Simulation summary

GGA-PBEsol gives HgZnSeTe (P3m1) a unit cell volume of 113.3 Å³ and a number of formula units Z of 1.